Simulation summary

r2SCAN+U predicts that trigonal CaFePuO6 in P-31c has a mean atoms-in-molecules (AIM) basin volume for Ca of 12.3 Å^3, a mean atoms-in-molecules (AIM) basin volume for Fe of 7.7 Å^3, a mean atoms-in-molecules (AIM) basin volume for Pu of 13.0 Å^3 and a mean atoms-in-molecules (AIM) basin volume for O of 14.7 Å^3.
r2SCAN+rVV10 gives monoclinic GeNb2Se6 in C2/m an intraband plasma frequency of 2.99 eV, a vF,rms of 4.66 ×10⁵ m/s, a product of electrical resistivity ρ and carrier mean free path λ of 28.6 ×10⁻¹⁶ Ω m², a minimum plasma energy ħω_p of 0.63 eV, a Drude plasma energy (maximum over directions) of 4.29 eV and a ρ0λ along the best axis of 15.7 ×10⁻¹⁶ Ω m².
r2SCAN predicts that triclinic Sn2B2O5 in P1 (remark: signs depend on the cell's orientation) has a Pockels coefficient r22 of 0.17 pm/V, a Pockels coefficient r21 of -0.12 pm/V, a Pockels coefficient r53 of -0.11 pm/V, a Pockels coefficient r61 of -0.08 pm/V, a Pockels coefficient r52 of -0.05 pm/V and a Pockels coefficient r12 of -0.01 pm/V.
SCAN predicts that sursassite Mn2Al3Si3O11(OH)3 has a formation energy from the elements of -2.62 eV/atom.
r2SCAN+rVV10 predicts that monoclinic Si3CCl7 in C2/c has a Vzz at the C nucleus of -0.49 ×10²¹ V/m² and a C-site field-gradient asymmetry parameter of 0.25.
r2SCAN predicts that monoclinic Pt2Ga2O7 in C2/m has a formation energy from the elements of -1.27 eV/atom.
r2SCAN gives trigonal Ti10Sn6B in P-31m a Vzz at the Sn nucleus of -13.4 ×10²¹ V/m², a Sn-site field-gradient asymmetry parameter of 0.93, a Vzz at the B nucleus of -0.27 ×10²¹ V/m², a B-site field-gradient asymmetry parameter of 0.00, a magnitude of e²qQ/h at the B site of 0.269 MHz and a position of the highest-frequency peak in the boron NQR spectrum of 0.135 MHz.
LDA gives InGeGaTe3 in I4mm (+1% biaxial strain in the (100) plane) (remark: doubtful: the average over energy may be far from the value at the Fermi level itself, and can even change the other way) a density of electronic states g(E) within roughly 0.2 eV on either side of the Fermi level of 0.349 states/eV per atom.
r2SCAN+rVV10 shifted to the HSE06 gap gives trigonal HgCdS2 in P3m1 a refractive index at 589 nm (E ⊥ c) of 2.63 and a refractive index nc at 589 nm of 2.65.
r2SCAN predicts that Rh2FeGa in Fm-3m has a mean atomic volume of 13.4 Å^3/atom.
r2SCAN+SOC predicts that mobile holes (h⁺) in rhombohedral BaNb2O3(PO4)2 in R-3m has a thermoelectric power at 300 K and a carrier density of 1e+18 cm⁻³ of 746 μV/K, a thermoelectric power at 300 K and a carrier density of 1e+19 cm⁻³ of 548 μV/K, a thermoelectric power at 300 K and a carrier density of 1e+20 cm⁻³ of 350 μV/K and a thermoelectric power at 300 K and a carrier density of 1e+21 cm⁻³ of 153 μV/K.
r2SCAN+U predicts that monoclinic Pb2MgPuO6 in P2_1/c has a formation energy from the elements of -2.16 eV/atom.
r2SCAN gives Y2MgZn16 in R3m a real dielectric function ε1(633 nm) of 1.6 and an ε″(633 nm) of 30.
r2SCAN predicts that tetragonal MgHf2Ni2 in P4/mbm has a modulus of rigidity (G) of 50.9 GPa, an E of 135 GPa, a Poisson's ratio ν of 0.32, a density of 9.94 g/cm3, a K of 126 GPa and a universal anisotropy index (5G_V/GR + KV/KR − 6) of 0.33.
r2SCAN gives a-ZnO-Ga2O3-ZrO2 (19.8 mol% ZrO2 and 16.3 mol% Ga2O3, balance ZnO) (remark: a learned potential made the glass) a low-frequency dielectric constant of 14.316.
HSE06+SOC predicts that holes in witherite (BaCO3) in Pnma has a thermoelectric power at 900 K and a carrier density of 1e+18 cm⁻³ of 810 μV/K, a thermoelectric power at 900 K and a carrier density of 1e+19 cm⁻³ of 612 μV/K, a thermoelectric power at 900 K and a carrier density of 1e+20 cm⁻³ of 414 μV/K and a thermoelectric power at 900 K and a carrier density of 1e+21 cm⁻³ of 215 μV/K.